Simulation summary

formula & space group & system & theory & remark & result & experimental value \\
\hline
jeppeite (potassium hexatitanate) & - & - & MS2 & - & length of lattice vector a 15.639 Å; unit cell dimension b 3.792 Å; unit cell dimension c 9.120 Å; lattice parameter β 99.74 degrees & - \\
half-Heusler TiCoSn & - & - & r2SCAN+D4 & - & length of lattice vector a 5.916 Å & a = 5.997 Å (C1_b half-Heusler, 298 K) \\
LiLa₂FeO₆ & R3̄ & +0.75% strain applied along the [0001] axis & hybrid DFT (HSE06) & not the ground state & length of lattice vector a 5.437 Å; unit cell dimension c 13.15 Å; ρ 6.460 g/cm^3; mean nearest-neighbor separation 1.975 Å; smallest first-neighbour distance of oxygen 1.832 Å; longest O bond length in the first coordination shell 2.037 Å & - \\
gurimite (barium orthovanadate) & - & - & PBE0 & - & length of lattice vector a 5.801 Å; unit cell dimension c 21.255 Å & a = 5.762, c = 21.29 Å (Sr3(PO4)2 type, single crystal, X-ray diffraction) \\
Hf₃Zr₃RhSb₂ & P6̄2m & - & DFT (r2SCAN) & - & length of lattice vector a 7.820 Å; unit cell dimension c 3.630 Å; ρ 9.981 g/cm^3; mean nearest-neighbor separation 2.836 Å & - \\
Ta₃Nb₄C₂N₅ & R3m & at 4 GPa & DFT (r2SCAN) & - & length of lattice vector a 3.127 Å; unit cell dimension c 53.50 Å; ρ 11.09 g/cm^3; mean nearest-neighbor separation 2.180 Å; smallest first-neighbour distance of niobium 2.168 Å; longest Nb bond length in the first coordination shell 2.324 Å & - \\
cesium manganese bromide & P6₃/mmc & - & PBE+D3 & - & length of lattice vector a 7.620 Å; unit cell dimension c 6.381 Å & a = 7.609 Å (CsNiCl3 type) \\
Sc2ZnSnO6 & R3 & +1% uniaxial strain along [0001] & DFT (r2SCAN) & - & length of lattice vector a 5.292 Å; unit cell dimension c 14.41 Å; ρ 5.272 g/cm^3; mean nearest-neighbor separation 2.035 Å; smallest first-neighbour distance of tin 2.030 Å; longest Sn bond length in the first coordination shell 2.137 Å & - \\
Hf3ZrN4 & P63/mmc & - & DFT (r2SCAN) & - & length of lattice vector a 3.186 Å; unit cell dimension c 21.21 Å & - \\
indium(I) selenide & Pnnm & at 8 GPa & DFT (r2SCAN) & - & length of lattice vector a 11.04 Å; unit cell dimension b 14.33 Å; unit cell dimension c 3.645 Å; ρ 7.110 g/cm^3; mean nearest-neighbor separation 2.719 Å; smallest first-neighbour distance of selenium 2.691 Å & In2Se (phase not stated) at ambient pressure: density 6.17 g/cm³ \\
monoclinic potassium ytterbium tungstate & - & - & rev-vdW-DF2 & - & length of lattice vector a 10.673 Å; unit cell dimension b 10.343 Å; unit cell dimension c 7.516 Å; lattice parameter β 130.83 degrees & - \\
YAgS₂ & P3m1 & - & DFT (r2SCAN) & - & length of lattice vector a 4.033 Å; unit cell dimension c 6.634 Å & - \\